Computed values

| Formula | Symmetry | System | Functional | Theoretical Eg [eV] |
|---|---|---|---|---|
| cubic H6IrK2Na | Fm-3m | +0.8% biaxial strain in the (110) plane | DSH | 5.88 |
| CaY2Se4 | Pnma | - | HSE06 hybrid DFT | 1.94 |
| monoclinic Ba2GaPt6Sn | C2/m | - | r2SCAN meta-GGA | 0.00 |
| C20H8N2S4 | P21/c | at 0.5 GPa | DD-RSH-CAM | 3.53 |
| monoclinic CN3Si2Ti8 | Cm | - | HSE06 hybrid DFT | 0.00 |
| weberite-type Ag2CrF7Ni | - | - | HSE06 hybrid DFT | 3.52 |
| tetragonal AgO4SbZn | I-4 | - | TPSS | 0.66 |
| In2AlGaTe6 | P1 | - | DD-PBE0 | 1.29 |
| trigonal Ba3Bi2O9Te | P-3c1 | - | r2SCAN meta-GGA | 2.61 |
| monoclinic Cd3Cl7Tl | C2/m | - | HSE06 hybrid DFT | 3.82 |
| orthorhombic FH4K5 | Immm | - | HSE06 hybrid DFT | 4.70 |
| cubic Cu13S16Sb3Ti | P-43n | - | HSE06 hybrid DFT | 0.90 |